DFT results

trigonal Fe5 Pb1 (space group P3̄m1, trigonal), without spin polarization; WC (remark: doubtful: it includes the strain energy of another functional's geometry); energy relative to the ferromagnetic start: 354.3 meV per Fe atom